Formula; Space group; Functional; Nearest-neighbour Ir–Cl distance [Å]; Nearest-neighbour Li–Cl distance [Å]; Nearest-neighbour Na–Cl distance [Å]
IrLiNaCl6; P-31c, #163; r2SCAN; 2.33; 2.54; 2.80